Task: estimate the r2SCAN result for CsAlTiO<sub>4</sub> (Pna2<sub>1</sub>).
Answer: unit cell volume 513.2 Å³ and number of atoms in the cell 28

Q: What does r2SCAN give for KLiTe (P4/nmm)?
A: The unit cell volume is 180.3 Å³ and the number of atoms in the cell is 6.

Q: What does r2SCAN give for Cu<sub>3</sub>Al<sub>2</sub>S<sub>6</sub> (R3)?
A: The unit cell volume (hexagonal axes) is 635.1 Å³ and the number of formula units Z is 3.

Q: What does PBE give for CsCl-type TaW?
A: The unit cell volume (Z = 1) is 34.11 Å³ and the volume per atom is 17.05 Å³.

Task: estimate the r2SCAN result for CrZr2S4 (C2/m).
Answer: unit cell volume (Z = 2) 270.6 Å³

Q: What does PET-OMat-S (machine-learned potential) give for LaPtSn<sub>2</sub>Si (I4mm)?
A: The unit cell volume (Z = 2) is 232.8 Å³.

Q: What does PBE give for ScInAl2N4 (Pm)?
A: The unit cell volume (8 atoms) is 101.9 Å³ and the volume per atom is 12.74 Å³.

Task: estimate the PBEsol result for Ni4Co2AuIn3 (Pm).
Answer: unit cell volume (10 atoms) 150.7 Å³

Q: What does MACE-MPA-0 (machine-learned potential) give for YAgTi<sub>2</sub>O<sub>6</sub> (Pmn2<sub>1</sub>)?
A: The unit cell volume is 232.4 Å³, the number of formula units Z is 2 and the volume per atom is 11.62 Å³.

Q: What does SevenNet-0 (machine-learned potential) give for SrCd5Bi4 (P-3m1)?
A: The unit cell volume is 321.6 Å³ and the number of formula units Z is 1.

Task: estimate the r2SCAN result for BiCdO<sub>2</sub>I (I4mm).
Answer: unit cell volume 208.8 Å³, number of formula units Z 2 and volume per atom 20.88 Å³

Q: What does r2SCAN give for LuPdPb (P-62m)?
A: The unit cell volume is 195.7 Å³, the number of atoms in the cell is 9 and the volume per atom is 21.74 Å³.